At the HSE06 level, KFePb<sub>2</sub>O<sub>6</sub> in R3 (remark: not the ground state; doubtful: it relaxed to a cell whose proportions differ from the given one's by over 8%) shows a unit cell volume (hexagonal axes) of 479.2 Å³ and a number of atoms in the cell of 30.
At the LDA level, HfRu<sub>2</sub>Si<sub>2</sub> in I4/mmm shows a unit cell volume of 149.6 Å³ and a number of atoms in the cell of 10.
At the PBE+D3(BJ) level, Zn<sub>6</sub>As<sub>3</sub>BrCl<sub>2</sub> in P31m shows a unit cell volume (Z = 1) of 290.7 Å³ and a volume per atom of 24.23 Å³.
According to r2SCAN, Ca<sub>2</sub>Y<sub>2</sub>Zn<sub>3</sub> in R-3m has a unit cell volume (hexagonal axes, Z = 3) of 548.9 Å³.